* Co2AuGe4 [R-3m]: r2SCAN incompressibility 135 GPa
* Ga3BN2P2 [P-4m2]: PET-OMAD-S (machine-learned potential) incompressibility 140 GPa
* Ba2LuAsO6 [Fm-3m]: PBEsol incompressibility 155 GPa
* Fe4P3 [C2/m]: r2SCAN incompressibility 168 GPa
* ZnGa3ON3 [P1]: r2SCAN incompressibility 169 GPa
* Hf3Ru2Au [P4/mmm]: r2SCAN incompressibility 186 GPa
* La3Au2Si4 [C2/m]: r2SCAN incompressibility 95 GPa
* LuCu3Fe4O12 [Im-3]: r²SCAN+U incompressibility 213 GPa
* Hf2AlC MAX phase [P63/mmc]: r2SCAN incompressibility 145 GPa
* Ba6PtRu2O12Cl2 [P-3m1]: r2SCAN incompressibility 59 GPa
* Sn4Pb [P-3m1], on the lattice of In4Pb: MACE-MPA-0 (machine-learned potential) incompressibility 43 GPa
* SnGeS4 [C2/m]: r²SCAN+rVV10 incompressibility 38 GPa
* Ca2IrAuN [P4/mmm]: r2SCAN incompressibility 93 GPa
* La2In3GaAl4 [Amm2]: MACE-MPA-0 (machine-learned potential) incompressibility 53 GPa
* Y2Ir3Ga [R-3m]: PET-OMat-S (machine-learned potential) incompressibility 161 GPa
* Ca2ZnGe3 [P63/mmc]: r2SCAN incompressibility 56 GPa
* TmAl2 [Fd-3m]: r2SCAN incompressibility 90 GPa
* Ir3Ge [Pm-3m], keeping the Ni3Ge lattice: SevenNet-l3i5 (machine-learned potential) incompressibility 992 GPa
* Ca6PtO8 [Fm-3m]: PET-OMat-S (machine-learned potential) incompressibility 104 GPa
* InSbSe [Pnma]: r²SCAN+rVV10 incompressibility 29 GPa
* CaAuIn [Pnma]: r2SCAN incompressibility 65 GPa
* HfTa3Mo4 [P4/mmm]: r2SCAN incompressibility 218 GPa
* Li2MgNb4O8 [P2/m]: r2SCAN incompressibility 167 GPa
* PdAu2 [C2/m]: r2SCAN incompressibility 164 GPa